Simulation summary

r2SCAN+rVV10 run on CoMnTe2 (P-4m2, tetragonal) finished: states at Fermi level with spin-orbit coupling = 0.35 per eV per atom
r2SCAN shifted to the HSE06 gap run on CaLa2F8 (C2/m, monoclinic) finished: refractive index at 589 nm (at 42° from a) = 1.55, refractive index at 589 nm (along b) = 1.57, refractive index at 589 nm (at 20° from c) = 1.57